## MnZrNbO$_6$ (No. 102)
r2SCAN+U results
calculated band gap: 1.4 eV

## Pnma YScO3(001) on Pnma LaInO3(100)
r2SCAN+rVV10 with HSE06 band edges results
valence offset (film less substrate): -0.26 eV
conduction offset (film less substrate): 1.69 eV

## ordered Ga$_{0.8}$Al$_{0.2}$Sb (No. 82)
r²SCAN results
lowest optical phonon at the zone centre (negative if imaginary): 72.46 cm⁻¹
mean lattice thermal conductivity at 300 K: 37.84 W/(m K)
lattice thermal conductivity across the c axis at 300 K: 37.65 W/(m K)
lattice thermal conductivity along the c axis at 300 K: 38.24 W/(m K)
mean lattice thermal conductivity at 300 K with a single isotope of each element: 38.62 W/(m K)

## Rb4ScPu3S8 (R-3m)
r2SCAN+rVV10 shifted to the HSE06 gap results
refractive index at long wavelengths: 2.25
electronic permittivity: 5.04
refractive index at 589 nm: 2.58
birefringence at long wavelengths: 0.246
birefringence at 589 nm: 0.554
onset of direct absorption at 1 per μm: 2.15 eV

## GdSF (No. 129), temperature: 600 K
r²SCAN results
frequency below which heat is carried (50%): 66 cm-1
frequency below which heat is carried (90%): 212 cm-1

## YTaFe (P4/nmm)
r²SCAN results
largest spin moment within a sphere: 1.44 μB

## ScGe$_2$ (No. 15), substitutional aluminum impurity at the germanium site (Al$_\text{Ge}$) (site 2 of 3), 1/32 substitution
GGA-PBEsol results
substitution energy: 0.2 eV

## Cd4BeS4Se (R3m)
HSE results
lowest optical phonon at the zone centre (negative if imaginary): 28.18 cm⁻¹

## Sr-hardystonite (Sr$_2$ZnSi$_2$O$_7$), (1 1 0) face, Sr-terminated, with 2 O beneath, from the bulk band edges
r²SCAN results
surface ionization energy: 5.2 eV

## SrGaO(BO$_3$) (No. 56)
r²SCAN results
static dielectric constant: 7

## SrAg$_5$(11$\bar{2}$1)/Lu$_2$O$_3$(100)
r2SCAN+rVV10 results
shortest distance across: 2.31 Å
interface dipole: 1.42 eV

## Fe$_2$CoPd$_9$ (No. 123)
PET-OMat-S (machine-learned potential) results
formation energy: -0.1 eV per atom

## La12Ga5Al (Immm)
r²SCAN results
net magnetic moment: 0.1 μB per atom

## KMoP2O7 (P21/c)
r2SCAN+U shifted to the HSE06 gap results
refractive index at long wavelengths: 1.70
electronic permittivity: 2.88
refractive index at 589 nm: 1.72
birefringence at long wavelengths: 0.021
birefringence at 589 nm: 0.024
Abbe number: 42

## ScWN$_3$ (No. 161), n-type carriers
HSE06 + SOC results
Seebeck coefficient at 300 K (doping 1e+18 per cm³): -534 μV/K
Seebeck coefficient at 300 K (doping 1e+19 per cm³): -338 μV/K
Seebeck coefficient at 300 K (doping 1e+20 per cm³): -155 μV/K
Seebeck coefficient at 300 K (doping 1e+21 per cm³): -54 μV/K

## orthorhombic Tb$_2$TiO$_5$, temperature: 600 K
r²SCAN results
frequency below which heat is carried in 100 nm grains (50%): 66 cm-1
frequency below which heat is carried in 100 nm grains (90%): 313 cm-1

## Ca$_3$(BO$_3$)$_2$ (No. 167), temperature: 300 K
r²SCAN results
lattice thermal conductivity: 2.1 W/(m K)
isotopically pure lattice thermal conductivity: 2.2 W/(m K)
lattice thermal conductivity in 100 nm grains: 2.0 W/(m K)
lattice thermal diffusivity: 0.85 mm²/s
isochoric heat capacity: 2.44 MJ/(m³ K)
heat capacity weighted anharmonic linewidth percent of frequency: 4.1

## TaNbW (Fmm2)
r²SCAN results
plasma frequency: 7.54 eV
rms Fermi velocity: 6.35 ×10⁵ m/s
resistivity times mean free path: 5.99 ×10⁻¹⁶ Ω m²
lowest plasma frequency: 7.13 eV
highest plasma frequency: 8.24 eV
resistivity times mean free path along best axis: 5.10 ×10⁻¹⁶ Ω m²

## La$_3$AuAl$_3$ (No. 12)
r²SCAN results
volume: 27 Å³ per atom

## Zr$_2$Pd$_2$InBi (No. 122)
r²SCAN results
hole Frohlich coupling: 0.190
hole polaron binding: 4.7 meV
hole polaron mass: 0.98 m_e
mean longitudinal polar phonon: 25 meV

## Ru$_5$Pt$_4$ (No. 139), substitutional iron impurity at the platinum site (Fe$_\text{Pt}$), 1/12 substitution
MACE-MPA-0 (machine-learned potential) results
substitution energy: 0.1 eV

## NaBaLaBr$_6$ (No. 143), biaxial ε$_∥$ = +0.5%, (0001) plane
HSE results
remark: doubtful
hole mass (harmonic mean over directions): 0.895 m_e

## SnWSSe$_3$ (No. 156)
rVV10 results
remark: without LO-TO splitting
highest zone-center phonon frequency: 327 cm⁻¹

## tetragonal AgInSe$_2$
r²SCAN results
band edge's slope at 300 K (conduction edge at a fixed lattice): 0.00 meV/K
band edge's zero point shift (conduction edge at a fixed lattice): -11 meV
band edge's shift at 300 K (conduction edge at a fixed lattice): -8 meV